PET-MAD, harmonic, at constant volume, on a structure that the potential relaxed and DFT didn't run on RhSbSe5Zr (C2/m, No. 12) finished: constant-volume heat capacity C_V at 298 K (MLIP, harmonic approximation) = 190.4 J/(mol K)
a learned potential, harmonic, at constant volume, without any electrons' part, on a structure that the potential relaxed and DFT didn't run on Ca2InRh3 (R-3m, No. 166) finished: constant-volume heat capacity C_V at 298 K (MLIP, harmonic approximation) = 142.8 J/(mol K)
a learned potential, harmonic, at constant volume, without any electrons' part, on a structure that the potential relaxed and DFT didn't run on anatase TiO2 (I41/amd) finished: constant-volume heat capacity C_V at 298 K (MLIP, harmonic approximation) = 54.6 J/(mol K) [experiment: heat capacity = 55.3 J/(mol K) (anatase, 298.15 K)]
a learned potential, harmonic, at constant volume, without any electrons' part, on a structure that the potential relaxed and DFT didn't run on C2GaV3 (P63/mmc, No. 194) finished: constant-volume heat capacity C_V at 298 K (MLIP, harmonic approximation) = 111.0 J/(mol K)
a learned potential, harmonic, at constant volume, without any electrons' part, on a structure that the potential relaxed and DFT didn't run on O2Sr (I4/mmm, No. 139) finished: constant-volume heat capacity C_V at 298 K (MLIP, harmonic approximation) = 63.6 J/(mol K) [experiment: heat capacity = 16.5 cal/(mol K) (298.15 K)]
PET-MAD, harmonic, at constant volume, on a structure that the potential relaxed and DFT didn't run on Ti2Ni4P3 (P-62m) finished: constant-volume heat capacity C_V at 298 K (MLIP, harmonic approximation) = 198.0 J/(mol K)
a learned potential, harmonic, at constant volume, without any electrons' part, on a structure that the potential relaxed and DFT didn't run on AlLaO6ScY (P42, No. 77) finished: constant-volume heat capacity C_V at 298 K (MLIP, harmonic approximation) = 189 J/(mol K)
PET-MAD, harmonic, at constant volume, on a structure that the potential relaxed and DFT didn't run on NO4Ta3 (P63/m, No. 176) finished: constant-volume heat capacity C_V at 298 K (MLIP, harmonic approximation) = 149.6 J/(mol K)
a learned potential, harmonic, at constant volume, without any electrons' part, on a structure that the potential relaxed and DFT didn't run on sudburyite (PdSb) (P63/mmc, No. 194) finished: constant-volume heat capacity C_V at 298 K (MLIP, harmonic approximation) = 48.2 J/(mol K)
PET-MAD, harmonic, at constant volume, on a structure that the potential relaxed and DFT didn't run on Ga2PdSe4 (Pnnm, No. 58) finished: constant-volume heat capacity C_V at 298 K (MLIP, harmonic approximation) = 165.2 J/(mol K)
PET-OMat, harmonic, at constant volume, on a structure that the potential relaxed and DFT didn't run on ZrRu2O6 (Pmn21) finished: constant-volume heat capacity C_V at 298 K (MLIP, harmonic approximation) = 167.4 J/(mol K)
PET-MAD, harmonic, at constant volume, on a structure that the potential relaxed and DFT didn't run on AsIn3S6 (P-1, No. 2) finished: constant-volume heat capacity C_V at 298 K (MLIP, harmonic approximation) = 231 J/(mol K)
a learned potential, harmonic, at constant volume, without any electrons' part, on a structure that the potential relaxed and DFT didn't run on Al4C4CaMg (P2/m, No. 10), element: Mg finished: constant-volume heat capacity C_V at 298 K (MLIP, harmonic approximation) = 176 J/(mol K)